DFT results

1. alpha-molybdenum(VI) oxide, 1s core orbital of oxygen: HSE06 binding energy with respect to the top of the valence band 526.96 eV
2. SrCuGe (110) (I4$_{1}$md), 4.6 Å thin film: vdW-DF3-opt1 (remark: doubtful: it includes the strain energy of another functional's geometry) surface formation energy 0.9 J m-2
3. Mo3Se3I (R-3): r2SCAN Bader partial charge averaged over Mo sites 0.84 e, Bader partial charge averaged over Se sites -0.73 e, Bader partial charge averaged over I sites -0.32 e
4. CaAl (Cmcm): r2SCAN ρ × λ (worst axis) 41.1 ×10⁻¹⁶ Ω m²
5. AcCrSbO$_{6}$ (Cc): r2SCAN+U avg. spin mag. moment per Cr (own + induced) 2 μB
6. Li$_{4}$TaO$_{5}$ (I4/m): r2SCAN zz component of the Li electric-field-gradient tensor in its principal axis system -0.09 ×10²¹ V/m², EFG asymmetry (Li) 0.46, Li quadrupolar coupling magnitude 0.088 MHz, highest Li NQR frequency 0.046 MHz, zz component of the Ta electric-field-gradient tensor in its principal axis system 32.6 ×10²¹ V/m², EFG asymmetry (Ta) 0.00
7. Ru2Cu7Al3 (I-4m2): PBEsol DOS within ~0.4 eV of E$_{F}$ 0.460 states/eV per atom, electron spin polarization in an energy window around E$_{F}$ -2.31 %, largest local spin magnetic moment μ$_{spin}$ 0.162 μB
8. TmIrSn (P-62m): r2SCAN mean Tm Bader volume 14.8 Å^3, mean Ir Bader volume 25.7 Å^3, mean Sn Bader volume 20.7 Å^3
9. CuMg$_{14}$AlO$_{16}$ (P4/mmm): r2SCAN root-mean-square displacement of Cu along one axis at 0 K 0.049 Å, root-mean-square displacement of Mg along one axis at 0 K 0.048 Å, root-mean-square displacement of Al along one axis at 0 K 0.047 Å, root-mean-square displacement of O along one axis at 0 K 0.051 Å
10. ordered HfS$_{1.5}$Se$_{0.5}$ (Cm): r2SCAN+D3(BJ) cell volume per atom 29 A^3/atom
11. Ca$_{2}$Au$_{5}$Ge$_{2}$ (P4/mmm): r2SCAN Ca 3d PDOS at E$_{F}$ (states/eV/Ca atom) 0.23, Au 5d PDOS at E$_{F}$ (states/eV/Au atom) 0.062, Ge 4s PDOS at E$_{F}$ (states/eV/Ge atom) 0.047, Ge 4p PDOS at E$_{F}$ (states/eV/Ge atom) 0.26
12. Ag$_{2}$ZnAl$_{3}$ (P4/mmm): r2SCAN hyperbolic window width 0.00 eV, mean imaginary part of the interband dielectric function from 800 to 2500 nm 60
13. Aurivillius-phase Bi$_{2}$W$_{2}$O$_{9}$ (Pbcn), Bi$_{\mathrm{W}}$: DD-RSH-CAM ε(0/-1) − E$_{v}$ 1.38 eV, E$_{c}$ − ε(0/-1) 2.81 eV
14. Rh$_{2}$Pt$_{6}$Zn (C2/m): r2SCAN heat of formation -0.1 eV/atom
15. Li2PbF6 (R3): PBEsol total (electronic + ionic) dielectric constant 7
16. La$_{2}$CrAl$_{3}$ (P6$_{3}$/mmc): MACE-MPA-0 (machine-learned potential) stiffness matrix element C44 48.29 GPa, isotropic Poisson ratio (VRH) 0.256, polycrystalline P-wave velocity 4.726 km/s, transverse acoustic velocity v$_{T}$ in polycrystalline form 2.707 km/s, elastic-constant Debye temperature T$_{D}$ 319.1 K
17. HgCd$_{2}$S$_{2}$Se (R3m): Stillinger-Weber (force field) stiffness matrix element C44 29.06 GPa, isotropic Poisson ratio (VRH) 0.268, polycrystalline P-wave velocity 4.086 km/s, transverse acoustic velocity v$_{T}$ in polycrystalline form 2.300 km/s, elastic-constant Debye temperature T$_{D}$ 257.5 K
18. NiRhZn$_{2}$ (P4/mmm): r2SCAN Im ε$_{inter}$ at ħω = 3 eV 9.0, Im ε$_{inter}$ at ħω = 5 eV 11
19. C26H22N6S8 (P-1): HSE06 computed bandgap energy 0.0 eV
20. CaPt2InGe (P4/nmm): r2SCAN CIELAB lightness 82, redness (a*) -2, yellowness (b*) 20, CIELAB chroma C* 20
21. CaRhP (P$\bar{6}$m2): LDA cell volume per atom 19 A^3/atom
22. Sr2Pt3Si5 (Ibam): r2SCAN Im ε$_{inter}$ at ħω = 3 eV 11, Im ε$_{inter}$ at ħω = 5 eV 8.2
23. rutile tin dioxide (P4$_{2}$/mnm), Cl$_{\mathrm{O}}$, optimal growth conditions for forming the defect: r2SCAN with HSE06 band edges (remark: further charges may be stable) formation energy at the VBM for charge state 0 2.83 eV
24. LaPt$_{2}$(110)/gallium(III) selenide (010) contact: r2SCAN+rVV10 with HSE06 band edges (remark: this method failed a lab check: a barrier's change between two metals on one substrate) Schottky barrier Φ$_{n}$ 0.59 eV, Schottky barrier Φ$_{p}$ 1.46 eV